DFT results

AsCaLi (space group #62)
functional: r²SCAN
lattice thermal conductivity in its best direction at 300 K by the Boltzmann equation in r2SCAN: 6.21 W/(m K)